Calculated properties

Calculations on a GaN channel with an Al₂Sr₂O₅ dielectric with r2SCAN with hybrid band edges (remark: a learned potential made the glass) yield a valence band offset (barrier for holes) of 0.981 eV.
With PBEsol with spin–orbit coupling, we obtain for Ba2PtIrN2 (space group Pmmm) an Eliashberg coupling constant λ of 0.12, a proportion of the total e-ph coupling strength λ carried by the three lowest-lying branches of 25 %, a superconducting transition temperature of 0.00 K, a Tc^aniso of 0.00 K, a Sommerfeld constant γ including the electron-phonon factor (1 + λ) of 4.7 mJ/(K² mol of formula units) and a Fermi-level density of states g(EF) summed over spin of 0.30 per eV per atom.
With r2SCAN+U, we obtain for RaMn₂F₆ (space group P3̄1m, No. 162) a magnetic moment per atom of 1.11 μ_B/atom.
Calculations on ordered W₀.₇₅Mo₀.₂₅S₀.₅Se₁.₅ (space group P3m1, No. 156) ((0001)-plane biaxial strain: -0.75%) with GFN1-xTB (tight binding) (remark: doubtful: it relaxed to a cell whose proportions differ from the given one's by over 8%) yield an atomic volume of 18.2 Å^3/atom.
Calculations on Tl₂MgF₄ (space group I4/mmm, No. 139) with r2SCAN yield an energy above the convex hull of 0.0 meV atom⁻¹, a cohesion energy of 4.08 eV/atom, a density of 7.40 g/cc and a heat of formation with spin-orbit effects included of -2.683 eV/atom.
Calculations on Pd5Ge2Si3 (space group P4/mmm) (on the lattice of Ru5Ge2Si3) with WC yield a mean density of states in a window of roughly ±0.2 eV centred on EF of 0.297 states/eV per atom.
With r2SCAN+rVV10, we obtain for Ga₂Te₃ (space group Cc, No. 9) (absolute temperature 600 K) an intragrain lattice thermal conductivity along a for a grain size of 100 nm of 1.2 W m⁻¹ K⁻¹, a lattice contribution to the thermal conductivity along b within one grain of size 100 nm of 0.90 W m⁻¹ K⁻¹ and a lattice thermal conductivity κL of an individual 100 nm crystallite along the c axis of 1.3 W m⁻¹ K⁻¹.
With r2SCAN, we obtain for La₃Zn₂Al (space group P3̄m1, No. 164) a bulk resistivity times mean free path along the axis where the product is largest of 21.1 ×10⁻¹⁶ Ω m².
Calculations on Ag4Al3 (space group I4mm) (+2.4% biaxial strain in the (001) plane, other dimensions held) with r2SCAN yield an average nearest-neighbor distance of 2.861 Å, a d_min(Ag–first shell) of 2.820 Å and a distance from Ag to its farthest first-shell neighbor of 2.986 Å.
With r2SCAN+rVV10 with HSE06 band edges, we obtain for a Se vacancy defect (VSe) in Rb₂AgAs₃Se₆ (space group P2₁/c, No. 14) (4e position (0.25, 0.58, 0.96), grown under conditions most conducive to this defect) (remark: further charges may be stable) a formation energy at the VBM for charge state +2 of 0.24 eV, a formation energy at the VBM for charge state +1 of 0.58 eV and a formation energy at the VBM for charge state 0 of 0.72 eV.
Calculations on Sc₂ZrNbN₄ (space group P2/m, No. 10) with r2SCAN yield an elastic stiffness constant C11 of 474 GPa, an elastic stiffness constant C12 of 130 GPa, an elastic stiffness constant C13 of 149 GPa, an elastic stiffness constant C22 of 473 GPa, an elastic stiffness constant C23 of 155 GPa and an elastic stiffness constant C33 of 455 GPa.
Calculations on VW₄Se₁₀ (space group R3m, No. 160) with r2SCAN+rVV10 yield a formation energy of -0.66 eV/atom.
With r2SCAN+U, we obtain for Ba₃Pu₂O₇ (space group C2/m, No. 12) a formation energy of -3.27 eV/atom.
With r2SCAN+U with spin–orbit coupling, we obtain for electrons as charge carriers in 2H delafossite AgCoO₂ a thermopower S with 1e+18 carriers/cm³ at 300 K of -603 μV K⁻¹, a thermopower S with 1e+19 carriers/cm³ at 300 K of -405 μV K⁻¹, a thermopower S with 1e+20 carriers/cm³ at 300 K of -213 μV K⁻¹ and a thermopower S with 1e+21 carriers/cm³ at 300 K of -68 μV K⁻¹.
With r2SCAN, we obtain for Ti(PO₄)F (space group C2/c, No. 15) an effective mass of electrons of 2.90 m0.
With r2SCAN+rVV10, we obtain for Nb₃W₂Si₃C (space group C2/m, No. 12) a formation energy of -0.49 eV/atom.